Crystal & Symmetry & Method & Result \\
\hline
Be2GeO4 & I-4 & r²SCAN, quasi-harmonic to first order, at constant pressure, with the electrons' part, if any & r2SCAN isobaric heat capacity at 300 K 103.6 J/(mol K) \\
NiPd3 & Pmm2 & r²SCAN & E_above_hull 76 meV/atom; cohesive energy of the solid 4.19 eV/atom; density of states at the Fermi level 1.08 per eV per atom; Sommerfeld constant without mass enhancement 10.24 mJ/(mol K²); density ρ 11.05 g/cm3 \\